Simulation summary

Calculations on alpha-zirconium in P6<sub>3</sub>/mmc, #194 with DFT-r2SCAN yield a volume of the conventional unit cell (2 atoms) of 46.87 Å³.

With r²SCAN+rVV10, we obtain for strontium calcium antimonide (SrCa<sub>3</sub>Sb<sub>3</sub>) in P2<sub>1</sub>3, #198 a volume of the conventional unit cell (28 atoms) of 874.7 Å³.

With mBEEF, we obtain for the Hf-V-Au compound Hf<sub>2</sub>VAu in P4/mmm, #123 a volume of the conventional unit cell of 71.42 Å³ and a number of formula units Z of 1.

Calculations on Zr<sub>6</sub>C<sub>3</sub>O<sub>2</sub> in C2/m, #12 with DFT-r2SCAN yield a volume of the conventional unit cell (Z = 2) of 303.2 Å³.

With SevenNet-l3i5+D3(BJ) (machine-learned potential), we obtain for β-NaFeO2-type magnesium silicon nitride a volume of the conventional unit cell of 169.4 Å³, a number of formula units Z of 4 and a volume per atom of 10.59 Å³.

With HISS+SOC, we obtain for GaAl3N2Sb2 in P3m1 a volume of the conventional unit cell of 142.0 Å³, a number of atoms in the cell of 8 and a volume per atom of 17.75 Å³.

With DFT-r2SCAN, we obtain for the Hf-Mn-Al compound Hf<sub>3</sub>Mn<sub>8</sub>Al in P3m1, #156 a volume of the conventional unit cell of 182.8 Å³, a number of formula units Z of 1 and a volume per atom of 15.23 Å³.

Calculations on antiperovskite Ca<sub>3</sub>SnO with LAK yield a volume of the conventional unit cell (Z = 1) of 114.8 Å³ and a volume per atom of 22.95 Å³.

Calculations on Cd<sub>3</sub>Zn<sub>3</sub>SeTe<sub>5</sub> in P2/m, #10 with DFT-PBEsol yield a volume of the conventional unit cell (12 atoms) of 288.4 Å³.

Calculations on Ca<sub>2</sub>MgAsSb in Cmc2<sub>1</sub>, #36 with DFT-r2SCAN yield a volume of the conventional unit cell of 559.1 Å³ and a number of atoms in the cell of 20.

With r²SCAN+U, we obtain for indium chromium fluoride (InCrF<sub>6</sub>) in R-3, #148 a volume of the conventional unit cell (hexagonal axes, Z = 3) of 313.7 Å³.

With MACE-MPA-0 (machine-learned potential), we obtain for calcium manganese rhodium phosphide (CaMnRhP<sub>2</sub>) in I-4m2, #119 a volume of the conventional unit cell (10 atoms) of 156.3 Å³ and a volume per atom of 15.63 Å³.

With DFT-PBE, we obtain for Ag5NCl2 in R-3m a volume of the conventional unit cell (hexagonal axes) of 489.5 Å³ and a number of formula units Z of 3.

With rev-vdW-DF2, we obtain for titanium zirconium platinum sulfide (TiZrPtS<sub>6</sub>) in P3m1, #156 a volume of the conventional unit cell (9 atoms) of 179.8 Å³ and a volume per atom of 19.97 Å³.

Calculations on phenacite-type lithium tungsten oxide with DFT-r2SCAN yield a volume of the conventional unit cell (hexagonal axes) of 1700 Å³ and a number of atoms in the cell of 126.

Calculations on Se2F in P1 with r²SCAN+rVV10 yield a volume of the conventional unit cell (6 atoms) of 132.5 Å³.

Calculations on beryllia in P4<sub>2</sub>/mnm, #136 with WC yield a volume of the conventional unit cell of 58.22 Å³ and a number of atoms in the cell of 8.

With DFT-r2SCAN, we obtain for strontium indium arsenide (SrIn<sub>2</sub>As<sub>2</sub>) in P6<sub>3</sub>/mmc, #194 a volume of the conventional unit cell (10 atoms) of 285.1 Å³.

Calculations on SrGeO<sub>2</sub> in P2<sub>1</sub>, #4 with DFT-r2SCAN yield a volume of the conventional unit cell (80 atoms) of 1315 Å³.

With PET-OMAD-S (machine-learned potential), we obtain for the Nb-Ta-Mo compound Nb<sub>3</sub>Ta<sub>2</sub>Mo<sub>2</sub> in R-3m, #166 a volume of the conventional unit cell (hexagonal axes) of 353.9 Å³ and a number of formula units Z of 3.

Calculations on Ga<sub>5</sub>AsSb<sub>4</sub> in I-4m2, #119 with DFT-PBEsol yield a volume of the conventional unit cell (20 atoms) of 558.7 Å³.

Calculations on potassium gallium arsenide (K<sub>3</sub>Ga<sub>2</sub>As<sub>2</sub>) in Immm, #71 with DFT-r2SCAN yield a volume of the conventional unit cell of 414.3 Å³ and a number of formula units Z of 2.

With SevenNet-l3i5 (machine-learned potential), we obtain for Be2Zn2Se3Te in Pmm2 a volume of the conventional unit cell (8 atoms) of 175.6 Å³ and a volume per atom of 21.95 Å³.

Calculations on Zr3VN in C2/m with DFT-PBEsol yield a volume of the conventional unit cell of 343.0 Å³ and a number of atoms in the cell of 20.